DFT results

ScMg<sub>2</sub>Au<sub>3</sub> in P4/mmm was studied in r²SCAN, where its interband ε<sub>2</sub> at 3 eV equals 9.0 and its interband ε<sub>2</sub> at 5 eV equals 3.7.

Within PET-OMat-S (machine-learned potential), Cd<sub>Ga</sub> (9-fold site) in YPd<sub>6</sub>Ga<sub>4</sub> in P-6m2 (1 in 12) is found to have a substitution energy of 1.5 eV.